First-principles data

r²SCAN run on SrAg2F8 (I422, #97) (remark: signs depend on the cell's orientation) finished: piezoelectric stress coefficient (e14) = -0.03 C/m²
r2SCAN+rVV10 and r2SCAN run on Cd4Te3Se (P-43m, #215) (remark: signs depend on the cell's orientation) finished: piezoelectric stress coefficient (e14) = -0.11 C/m²
r2SCAN+rVV10 and r2SCAN run on TiGeSe4 (Cmc21) (remark: signs depend on the cell's orientation) finished: piezoelectric stress coefficient (e15) = 0.12 C/m², piezoelectric stress coefficient (e24) = 0.14 C/m², piezoelectric stress coefficient (e31) = 0.00 C/m², piezoelectric stress coefficient (e32) = 0.09 C/m², piezoelectric stress coefficient (e33) = 0.08 C/m²
r²SCAN run on NaP (P212121) (remark: signs depend on the cell's orientation) finished: piezoelectric stress coefficient (e14) = 0.07 C/m², piezoelectric stress coefficient (e25) = 0.37 C/m², piezoelectric stress coefficient (e36) = -0.32 C/m²
r²SCAN run on ZrTiSnO6 (P4_2nm, #102) (remark: signs depend on the cell's orientation) finished: piezoelectric stress coefficient (e15) = -0.20 C/m², piezoelectric stress coefficient (e31) = -0.56 C/m², piezoelectric stress coefficient (e33) = -0.25 C/m²
r2SCAN+U and HSE06 run on CaLaFeSnO6 (Pc, #7) (remark: signs depend on the cell's orientation) finished: piezoelectric stress coefficient (e31) = -0.04 C/m², piezoelectric stress coefficient (e32) = 0.04 C/m², piezoelectric stress coefficient (e33) = 0.03 C/m², piezoelectric stress coefficient (e35) = 0.16 C/m²
r2SCAN+U and HSE06 run on CoRh2TiO6 (R3, #146) (remark: signs depend on the cell's orientation) finished: piezoelectric stress coefficient (e11) = 0.33 C/m², piezoelectric stress coefficient (e14) = 0.18 C/m², piezoelectric stress coefficient (e15) = -1.09 C/m², piezoelectric stress coefficient (e22) = 0.01 C/m², piezoelectric stress coefficient (e31) = -0.83 C/m², piezoelectric stress coefficient (e33) = -0.31 C/m²
PBEsol+U run on V3O4F2 (Pmn2_1, #31) (remark: signs depend on the cell's orientation) finished: piezoelectric stress coefficient (e15) = -0.26 C/m², piezoelectric stress coefficient (e24) = -0.12 C/m², piezoelectric stress coefficient (e31) = 0.29 C/m², piezoelectric stress coefficient (e32) = 0.05 C/m², piezoelectric stress coefficient (e33) = -0.10 C/m²